First-principles data

| crystal | symmetry | system | method | result |
|---|---|---|---|---|
| trigonal SnSi3 | P3m1 | -1.6% (0001) biaxial strain | RPBE | E_strained − E_unstrained 6.249 meV/atom; average in-plane normal stress (+ tensile, − compressive) -2.604 GPa |
| tetragonal SnTiBa2O6 | P4/mmm | +0.5% (001) biaxial strain | rigid-ion Morse (force field) | E_strained − E_unstrained 0.521 meV/atom; average in-plane normal stress (+ tensile, − compressive) 1.237 GPa |
| zinc-blende GaAs | F-43m | +2.4% axial strain along [110] at fixed cross-section | bond-order (force field) | E_strained − E_unstrained 5.310 meV/atom; stress along the uniaxial loading direction (positive for tension) 3.076 GPa |
| YNiSb | F-43m | +1.2% biaxial strain in the (001) plane | DFT-PBE | E_strained − E_unstrained 3.895 meV/atom; average in-plane normal stress (+ tensile, − compressive) 2.339 GPa |